Calculated properties

orthorhombic NaAlP2S6 (Fdd2) (at 600 K) was studied in r²SCAN, where its median speed of heat-carrying phonons along the highest-κ direction equals 2.2 km/s and its median phonon lifetime (heat-carrying modes, κ_max direction) equals 4.2 ps.
Within r2SCAN+rVV10, rhombohedral Ca2P2Se6 (R-3) (at 300 K) is found to have a median speed of heat-carrying phonons along the highest-κ direction of 1.5 km/s and a median phonon lifetime (heat-carrying modes, κ_max direction) of 11 ps.